Simulation summary

Sr2Ga2F10·H2O (space group Cmce) / r2SCAN / effective electron mass in the a direction: 0.53 m_e / me* along c: 0.62 m_e / electron effective mass along the b axis: 0.66 m_e
rhombohedral CsErS2 (space group R-3m) / r2SCAN+rVV10 / conduction-band effective mass parallel to the ab plane: 0.43 m_e / me* along c: 0.55 m_e
rhombohedral Li4Y3SbSe8 (space group R-3m) / r2SCAN / conduction-band effective mass parallel to the ab plane: 0.57 m_e / me* along c: 0.73 m_e
monoclinic BaLaSb2Te6 (space group P21/c) / r2SCAN+rVV10 / effective electron mass at 31° to the a* axis: 0.078 m_e / effective mass of electrons at an angle of 17° to [10−1]: 0.74 m_e / electron effective mass along the b axis: 14 m_e
monoclinic Ca2YSbO6 (space group Pc) / r2SCAN / electron effective mass along the b axis: 0.51 m_e / effective electron mass in the a direction: 0.51 m_e / me* (⊥ ab): 0.58 m_e
RbNaTcCl6 (space group P-31c) / r2SCAN+rVV10 / conduction-band effective mass parallel to the ab plane: 15 m_e / me* along c: 37 m_e
tetragonal Hf2Pt2GaSb (space group I-42d) / r2SCAN / conduction-band effective mass parallel to the ab plane: 0.76 m_e / me* along c: 1.1 m_e
monoclinic CsThTe2Br (space group P21/m) / r2SCAN+rVV10 / electron effective mass along the b axis: 0.39 m_e / me* along c: 1.1 m_e
monoclinic SnB2S4 (space group P21/c) / r2SCAN / effective mass of electrons at an angle of 17° to [101]: 0.59 m_e / effective mass of electrons at an angle of 12° to [10−1]: 0.94 m_e / electron effective mass along the b axis: 0.97 m_e
orthorhombic C20H30Br2Th (space group Fmm2) / r2SCAN+rVV10 / effective electron mass in the a direction: 21 m_e
trigonal FrAsTeO6 (space group P312) / r2SCAN / conduction-band effective mass parallel to the ab plane: 0.42 m_e / me* along c: 0.71 m_e
orthorhombic Li2GeBr4 (space group Fdd2) / r2SCAN+rVV10 / electron effective mass along the b axis: 0.41 m_e / effective electron mass in the a direction: 0.72 m_e / me* along c: 1.1 m_e
rhombohedral KAuCl2 (space group R-3m) / r2SCAN+rVV10 / conduction-band effective mass parallel to the ab plane: 1.4 m_e / me* along c: 0.27 m_e
orthorhombic KHoZnSe3 (space group Cmcm) / r2SCAN+rVV10 / effective electron mass in the a direction: 0.27 m_e / electron effective mass along the b axis: 1.1 m_e / me* along c: 1.2 m_e
monoclinic Sr2LaRuO6 (space group C2/m) / r2SCAN / effective electron mass at 2° to the a* axis: 0.77 m_e / electron effective mass along a direction 2° from [001]: 1.4 m_e / electron effective mass along the b axis: 1.4 m_e
monoclinic SbS2 (space group C2/m) / r2SCAN+rVV10 / electron effective mass along a direction 2° from [001]: 0.22 m_e / electron effective mass along the b axis: 0.54 m_e / effective electron mass at 2° to the a* axis: 0.70 m_e